Simulation summary

Crystal & Space group & Case & Theory & Result \\
\hline
orthorhombic Ag1 F3 K1(100) surface & Pnma, #62 & slab thickness = 12.3 Å & r2SCAN+SOC & work function φ 6.30 eV \\
trigonal Pd1 Rh2 Te6 & P-31m, #162 & - & r2SCAN+rVV10 & hyperbolic bandwidth 0.00 eV; average imaginary part of the interband relative permittivity (800–2500 nm) 30 \\